First-principles data

r²SCAN predicts that Sc$_{5}$Fe$_{2}$Au (I4/mcm) has a Sc 3d PDOS per atom integrated over occupied states of 1.9, an occupied Sc 3d band center relative to the Fermi level of -1.54 eV, a Fe 3d PDOS per atom integrated over occupied states of 6.9, an occupied Fe 3d band center relative to the Fermi level of -2.35 eV, an Au 5d PDOS per atom integrated over occupied states of 9.5 and an occupied Au 5d band center relative to the Fermi level of -5.26 eV. r²SCAN gives ScZr$_{2}$Rh$_{2}$ (Cmcm) a Sc 3d PDOS per atom integrated over occupied states of 1.7, an occupied Sc 3d band center relative to the Fermi level of -2.24 eV, a Zr 4d PDOS per atom integrated over occupied states of 3.0, an occupied Zr 4d band center relative to the Fermi level of -2.36 eV, a Rh 4d PDOS per atom integrated over occupied states of 8.3 and an occupied Rh 4d band center relative to the Fermi level of -3.11 eV. r²SCAN predicts that Sm$_{2}$Fe$_{3}$Si$_{5}$ (P4/mnc) has a Sm 5d PDOS per atom integrated over occupied states of 2.5, an occupied Sm 5d band center relative to the Fermi level of -2.97 eV, a Fe 3d PDOS per atom integrated over occupied states of 7.1, an occupied Fe 3d band center relative to the Fermi level of -1.89 eV, a Si 3p PDOS per atom integrated over occupied states of 2.8 and an occupied Si 3p band center relative to the Fermi level of -3.82 eV. r²SCAN gives RbGa(SeO4)2 (P-3) a Rb 4p PDOS per atom integrated over occupied states of 6.0, a band center ε_4p − E$_{VBM}$ of occupied Rb states of -7.64 eV, a Ga 4s PDOS per atom integrated over occupied states of 0.5, a band center ε_4s − E$_{VBM}$ of occupied Ga states of -7.14 eV, a Ga 4p PDOS per atom integrated over occupied states of 0.8 and a band center ε_4p − E$_{VBM}$ of occupied Ga states of -5.22 eV. r²SCAN predicts that NiCuZn (I4mm) has a Ni 3d PDOS per atom integrated over occupied states of 9.0, an occupied Ni 3d band center relative to the Fermi level of -1.64 eV, a Cu 3d PDOS per atom integrated over occupied states of 9.8, an occupied Cu 3d band center relative to the Fermi level of -3.18 eV, a Zn 3d PDOS per atom integrated over occupied states of 10 and an occupied Zn 3d band center relative to the Fermi level of -7.63 eV. r²SCAN gives Ca6MgIn3 (P21/m) an In 5s PDOS per atom integrated over occupied states of 1.6, an occupied In 5s band center relative to the Fermi level of -5.24 eV, an In 5p PDOS per atom integrated over occupied states of 3.2 and an occupied In 5p band center relative to the Fermi level of -1.42 eV. r2SCAN+rVV10 predicts that Tl$_{3}$OsCl$_{7}$ (Cm) has a Tl 6s PDOS per atom integrated over occupied states of 1.9, a band center ε_6s − E$_{VBM}$ of occupied Tl states of -4.15 eV, a Tl 6p PDOS per atom integrated over occupied states of 0.8, an Os 5d PDOS per atom integrated over occupied states of 6.1, a band center ε_5d − E$_{VBM}$ of occupied Os states of -3.60 eV and a Cl 3p PDOS per atom integrated over occupied states of 5.3. r²SCAN gives AgZnAl (P3m1) an Ag 4d PDOS per atom integrated over occupied states of 9.8, an occupied Ag 4d band center relative to the Fermi level of -5.58 eV, a Zn 3d PDOS per atom integrated over occupied states of 10, an occupied Zn 3d band center relative to the Fermi level of -7.83 eV, an Al 3p PDOS per atom integrated over occupied states of 2.6 and an occupied Al 3p band center relative to the Fermi level of -4.21 eV. r²SCAN predicts that Na$_{8}$Si$_{7}$O$_{18}$ (R$\bar{3}$m) has a Si 3p PDOS per atom integrated over occupied states of 1.0, a band center ε_3p − E$_{VBM}$ of occupied Si states of -4.60 eV, an O 2p PDOS per atom integrated over occupied states of 5.2 and a band center ε_2p − E$_{VBM}$ of occupied O states of -2.50 eV. r2SCAN+rVV10 gives C$_{14}$H$_{14}$Br$_{2}$O$_{2}$Se (P$\bar{1}$) a Se 4p PDOS per atom integrated over occupied states of 3.1, a band center ε_4p − E$_{VBM}$ of occupied Se states of -4.52 eV, a Br 4p PDOS per atom integrated over occupied states of 5.4 and a band center ε_4p − E$_{VBM}$ of occupied Br states of -1.18 eV. r²SCAN gives Ca$_{3}$GeSi$_{2}$O$_{9}$ (P$\bar{1}$) a Ge 4s PDOS per atom integrated over occupied states of 0.6, a band center ε_4s − E$_{VBM}$ of occupied Ge states of -7.51 eV, a Ge 4p PDOS per atom integrated over occupied states of 1.0, a band center ε_4p − E$_{VBM}$ of occupied Ge states of -3.68 eV, a Si 3p PDOS per atom integrated over occupied states of 0.9 and a band center ε_3p − E$_{VBM}$ of occupied Si states of -3.66 eV. r2SCAN+rVV10 predicts that C$_{6}$H$_{4}$BrNO$_{2}$Pb (C2/c) has a Br 4p PDOS per atom integrated over occupied states of 5.5 and a band center ε_4p − E$_{VBM}$ of occupied Br states of -1.07 eV. r²SCAN gives Ti$_{2}$Ni$_{9}$Sn (P4/mmm) a Ti 3d PDOS per atom integrated over occupied states of 2.9, an occupied Ti 3d band center relative to the Fermi level of -2.83 eV, a Ni 3d PDOS per atom integrated over occupied states of 8.9, an occupied Ni 3d band center relative to the Fermi level of -2.11 eV, a Sn 5s PDOS per atom integrated over occupied states of 1.5 and an occupied Sn 5s band center relative to the Fermi level of -8.76 eV. r²SCAN gives La6Ru2Ir (C2/m) a La 5d PDOS per atom integrated over occupied states of 2.2, an occupied La 5d band center relative to the Fermi level of -1.79 eV, a La 4f PDOS per atom integrated over occupied states of 0.2, an occupied La 4f band center relative to the Fermi level of -1.70 eV, a Ru 4d PDOS per atom integrated over occupied states of 7.3 and an occupied Ru 4d band center relative to the Fermi level of -2.03 eV. r2SCAN+rVV10 predicts that Ba$_{3}$Sb$_{2}$F (Cmcm) has a F 2p PDOS per atom integrated over occupied states of 5.7 and an occupied F 2p band center relative to the Fermi level of -6.25 eV. r²SCAN predicts that Mg$_{8}$Pd$_{2}$In (C2/m) has a Pd 4d PDOS per atom integrated over occupied states of 9.7, an occupied Pd 4d band center relative to the Fermi level of -3.33 eV, an In 5s PDOS per atom integrated over occupied states of 1.7, an occupied In 5s band center relative to the Fermi level of -5.78 eV, an In 5p PDOS per atom integrated over occupied states of 3.8 and an occupied In 5p band center relative to the Fermi level of -2.43 eV.